DFT results

- tetragonal intermetallic WIr2Ga in P4/mmm, same cell size and shape as TaIr2Ga: hybrid DFT (HSE06) calculated E_gap 0.0 eV
- double perovskite Ba2UZnO6, biaxially strained by +4.5% in the (001) plane, cell otherwise fixed: hybrid DFT (HSE06) calculated E_gap 3.6 eV
- orthorhombic SrLu2Se4 (strontium lutetium selenide) in Pnma: r2SCAN+rVV10 calculated E_gap 1.7 eV
- monoclinic Tl2FePu3O12 (thallium iron plutonium oxide) in C2/m: hybrid DFT (HSE06) calculated E_gap 2.1 eV
- Na2HOCl in P4mm: rVV10 calculated E_gap 3.6 eV
- buetschliite-type K2Mn(SeO3)2: hybrid DFT (HSE06) calculated E_gap 4.8 eV
- orthorhombic Rb2SnO2 (rubidium tin oxide) in P2_12_12_1: DFT (r2SCAN) calculated E_gap 2.5 eV
- cubic Cd3ZnS4 (cadmium zinc sulfide) in P-43m: DD-RSH-CAM with spin-orbit coupling calculated E_gap 2.9 eV
- orthorhombic CrO3 (chromium oxide) in Amm2: hybrid DFT (HSE06) calculated E_gap 2.8 eV; vs measured: CrO3 (Ama2): optical gap 2.0 eV
- trigonal In3Sb2 (indium antimonide) in P-3m1, (10-10) surface, 8.5 Å thick layer: r2SCAN+SOC calculated E_gap 0.0 eV
- hexagonal La5Pb3Sb (lanthanum lead antimonide) in P6_3/mcm: hybrid DFT (HSE06) calculated E_gap 0.0 eV
- cubic intermetallic MgTi2Ir in Fm-3m: hybrid DFT (HSE06) calculated E_gap 0.0 eV
- trigonal RbPdIrO6 (rubidium palladium iridium oxide) in P312: hybrid DFT (HSE06) calculated E_gap 0.7 eV
- hexagonal intermetallic MgPdAg in P6_3/mmc: DFT (r2SCAN) calculated E_gap 0.0 eV
- tetragonal Pt5PbP (platinum lead phosphide) in P4/mmm, -2.4% equibiaxial strain in (110): hybrid DFT (HSE06) calculated E_gap 0.0 eV
- trigonal intermetallic CsAg5Bi2 in P3m1: BLYP calculated E_gap 0.0 eV